Calculated properties

rhombohedral ScFeB₂O₆ (R3̄)
functional: mTASK
remark: not the ground state
net magnetic moment per f.u.: 5.0 Bohr magnetons

Mn6PbGeC2 (P4/mmm)
functional: r2SCAN
remark: another spin order may be lower
total magnetic moment: 16.45 μB/formula unit

rhombohedral W₂HfVN₄ (R3m)
functional: r2SCAN
remark: another spin order may be lower
net magnetic moment per f.u.: 0.86 Bohr magnetons

BaPO3 (P21/c)
functional: PBE
magnetic moment per formula unit: 0.00 μB

rhombohedral AlV₈N₉ (R3̄m)
functional: r2SCAN
total spin moment per formula unit: 0.00 μB

Ir3Ge7-type Mo₃Sb₇
functional: B3LYP
total magnetic moment: 0.00 μB per formula unit

tetragonal NbMnN (I4̄m2)
functional: PBEsol
remark: another spin order may be lower
net moment per formula unit: 2.70 μB

Na2Fe2SeS3 (P21)
functional: r2SCAN
total magnetic moment: 0.00 μB/formula unit